1. In2 Mg8 Ni1 in Immm, No. 71: r2SCAN mean atoms-in-molecules (AIM) basin volume for Mg 8.5 Å3, mean atoms-in-molecules (AIM) basin volume for Ni 55.9 Å3, mean atoms-in-molecules (AIM) basin volume for In 53.5 Å3
2. AgCu2ZrCl8 in P-1: r²SCAN+rVV10 E(VB) − E(VB−1) in the spin channel of the valence-band maximum 0.00 eV
3. tetragonal Ru2Si3: r2SCAN Fröhlich α (electrons) 1.05, e⁻ polaron binding energy 35 meV, electron-polaron mass m_pol 1.7 m_0, hole Fröhlich parameter αh 0.570, binding energy of the hole polaron 19 meV, hole polaron effective mass 0.44 m_0
4. SrRuIrGe2 in I-4m2: r2SCAN B0 98 GPa
5. Ni6TaSb in Cmmm, on the lattice of Ni6BiSb: PBEsol lowest zone-centre optic mode frequency (negative when imaginary) 83.48 1/cm
6. F5 O7 V6 in P1, No. 1: r²SCAN+U shifted to the HSE06 gap long-wavelength index of refraction 2.53, electronic dielectric constant 6.41, real part of the complex refractive index at 589 nm 3.11, long-wavelength birefringence 0.210, birefringence value (Δn) at λ = 589 nm 0.466, E_onset (direct absorption, α = 1/μm) 1.68 eV
7. Al2 P1 Sb1 in P-4m2, No. 115, electrons: HSE06 with spin–orbit coupling peak relaxation-time-normalized power factor at 300 K 4.2 ×10¹⁰ W/(m K² s), peak relaxation-time-normalized power factor at 600 K 12 ×10¹⁰ W/(m K² s), peak relaxation-time-normalized power factor at 900 K 26 ×10¹⁰ W/(m K² s)
8. C13H9BF2N2S in Cc, No. 9: r²SCAN+rVV10 electric field gradient Vzz at B 0.24 ×10²¹ V/m², asymmetry parameter η of the B EFG tensor 0.83, B quadrupolar coupling constant CQ (absolute value) 0.232 MHz, highest-frequency B NQR line 0.128 MHz, electric field gradient Vzz at S 15.3 ×10²¹ V/m², asymmetry parameter η of the S EFG tensor 0.33